{"compound": "V3Mo5", "space_group": "Im-3m", "method": "TM", "average DOS within approximately ±0.2 eV of the Fermi level [states/eV per atom]": 0.548}
{"compound": "orthorhombic TaMo", "space_group": "No. 74", "method": "DFT-LDA", "average DOS within approximately ±0.2 eV of the Fermi level [states/eV per atom]": 0.587, "mean carrier speed at the Fermi energy [10⁵ m/s]": 6.292}
{"compound": "tetragonal HfAg5", "space_group": "No. 123", "method": "WC", "average DOS within approximately ±0.2 eV of the Fermi level [states/eV per atom]": 0.537}
{"compound": "Rh2PtCuAl4", "space_group": "R-3m", "method": "HISS", "average DOS within approximately ±0.2 eV of the Fermi level [states/eV per atom]": 0.145, "isotropic shear modulus μ (Hill approximation) [GPa]": 80.65, "E_Hill [GPa]": 212.9, "elastic stiffness coefficient c11 [GPa]": 337.9, "elastic stiffness coefficient c12 [GPa]": 137.8, "elastic stiffness coefficient c13 [GPa]": 117.7}
{"compound": "trigonal NiAuPb2", "space_group": "No. 164", "system": "-3.6% (10-10) biaxial strain", "method": "HSE06 hybrid DFT", "average DOS within approximately ±0.2 eV of the Fermi level [states/eV per atom]": 0.409, "mean carrier speed at the Fermi energy [10⁵ m/s]": 9.478, "avg. in-plane stress (+ = tension) [GPa]": -3.872}
{"compound": "ScCoC2", "space_group": "P4/nmm", "method": "SOGGA", "average DOS within approximately ±0.2 eV of the Fermi level [states/eV per atom]": 0.175}
{"compound": "tetragonal ScTi2InC", "space_group": "No. 123", "method": "HSE06 hybrid DFT", "average DOS within approximately ±0.2 eV of the Fermi level [states/eV per atom]": 0.462, "isotropic shear modulus μ (Hill approximation) [GPa]": 107.6, "E_Hill [GPa]": 257.7, "elastic stiffness coefficient c11 [GPa]": 310.9, "elastic stiffness coefficient c12 [GPa]": 81.77, "elastic stiffness coefficient c13 [GPa]": 50.12}
{"compound": "MnNi2Al", "space_group": "Fm-3m", "method": "r2SCAN meta-GGA", "average DOS within approximately ±0.2 eV of the Fermi level [states/eV per atom]": 0.668, "mean carrier speed at the Fermi energy [10⁵ m/s]": 4.334, "spin polarization near EF [%]": -49.84, "maximum local spin moment [μ_B]": 3.730}
{"compound": "Zr2PdAl", "system": "(110)-oriented slab, ~11 Å thick, outermost Al replaced by Si", "method": "DFT (PBEsol)", "average DOS within approximately ±0.2 eV of the Fermi level [states/eV per atom]": 0.828}
{"compound": "orthorhombic MgIrRuFeC", "space_group": "No. 47", "method": "PBEsol+SOC", "remark": "not the ground state", "average DOS within approximately ±0.2 eV of the Fermi level [states/eV per atom]": 0.881, "maximum local spin moment [μ_B]": 2.128, "maximum absolute site-resolved orbital moment m_orb [μ_B]": 0.074}
{"compound": "cubic VRhCo4", "space_group": "No. 216", "method": "OFR2", "remark": "doubtful", "average DOS within approximately ±0.2 eV of the Fermi level [states/eV per atom]": 1.334, "spin polarization near EF [%]": -60.99, "maximum local spin moment [μ_B]": 1.661}
{"compound": "hexagonal SrAuP", "space_group": "No. 187", "method": "DFT (PBEsol)", "average DOS within approximately ±0.2 eV of the Fermi level [states/eV per atom]": 0.286, "mean carrier speed at the Fermi energy [10⁵ m/s]": 4.091, "isotropic shear modulus μ (Hill approximation) [GPa]": 37.82, "E_Hill [GPa]": 96.85, "elastic stiffness coefficient c11 [GPa]": 154.8, "elastic stiffness coefficient c12 [GPa]": 73.74}
{"compound": "tetragonal PdInSb", "space_group": "No. 129", "method": "DFT (PBEsol)", "average DOS within approximately ±0.2 eV of the Fermi level [states/eV per atom]": 0.424, "direction-averaged ωp [eV]": 5.750, "in-plane Drude plasma frequency [eV]": 6.254, "orientationally averaged ρλ figure of merit [10⁻¹⁶ Ω m²]": 12.42, "product of resistivity and electron mean free path in the ab plane [10⁻¹⁶ Ω m²]": 10.58, "ρ0 × λ (∥ c) [10⁻¹⁶ Ω m²]": 19.05}
{"compound": "tetragonal CuAlOSe", "space_group": "No. 129", "system": "at 1 gigapascals", "method": "TPSS", "average DOS within approximately ±0.2 eV of the Fermi level [states/eV per atom]": 0.223}
{"compound": "orthorhombic MnCo", "space_group": "No. 51", "system": "+1% (001) biaxial strain, out-of-plane dimension fixed", "method": "r2SCAN meta-GGA", "average DOS within approximately ±0.2 eV of the Fermi level [states/eV per atom]": 0.874, "mean carrier speed at the Fermi energy [10⁵ m/s]": 3.025, "strain energy [meV/atom]": 4.757, "avg. in-plane stress (+ = tension) [GPa]": 7.205}
{"compound": "tetragonal Mo8Cr", "space_group": "No. 139", "system": "+2% (001) biaxial strain, out-of-plane dimension fixed", "method": "DFT (PBEsol)", "average DOS within approximately ±0.2 eV of the Fermi level [states/eV per atom]": 0.663, "strain energy [meV/atom]": 24.16, "avg. in-plane stress (+ = tension) [GPa]": 12.20}